{"compound": "ordered Cs₀.₂Li₀.₈Cl", "space_group": "#115", "method": "DFT-HSE06", "computed band gap Eg [eV]": 7.0}
{"compound": "MgAl2H8", "space_group": "C2", "method": "vdW-DF-cx", "V/N [Å³/atom]": 11}
{"compound": "zinc-blende BP", "space_group": "F-43m", "system": "+2.4% biaxial strain in the (001) plane", "method": "DFT (LDA)", "electron effective mass [m₀]": 0.32, "expt.": "unstrained BP (zincblende, F-43m): electron mass 0.67 m_e (300 K)"}
{"compound": "Ir₂Co₃MnTa₂", "space_group": "#69", "method": "DFT-r2SCAN", "magnetic moment per atom [Bohr magnetons per atom]": 0.7}
{"compound": "ordered Mg₀.₇₅Zn₀.₂₅O", "space_group": "#221", "system": "under biaxial strain of -3% in the (001) plane, other dimensions fixed", "method": "PBEsol+D3(BJ)", "remark": "doubtful", "orientationally averaged effective hole mass (harmonic average) [m₀]": 0.850}
{"compound": "AlIr₂Ta", "space_group": "#123", "method": "AM05", "density of states N(E) averaged over approximately EF ± 0.2 eV [states/eV per atom]": 0.417, "Fermi-surface average of vF [10⁵ m/s]": 7.125}
{"compound": "HfSiC2", "space_group": "P3m1", "system": "on the lattice of TiSiC2", "method": "DFT-HSE06", "computed band gap Eg [eV]": 1.8}
{"compound": "ZrCuAl", "space_group": "R-3m", "method": "DFT-r2SCAN", "magnetic moment per atom [Bohr magnetons per atom]": 0.3}